r²SCAN predicts that Ag2FeCuSb2O8 [P-4] (remark: another spin order may be lower) has a net moment of 5.10 μB/formula unit.
r²SCAN gives Cs2Cr6O13 [C2/m] (remark: another spin order may be lower) a magnetic moment of 11.99 μB/formula unit.
r²SCAN predicts that Ti2GeC MAX phase [P63/mmc] has a magnetic moment per formula unit of 0.00 μB.
r²SCAN gives Yb2CdS4 [Fd-3m] (remark: in its own antiferromagnetic order) a total magnetic moment per formula unit of 0.00 μ_B.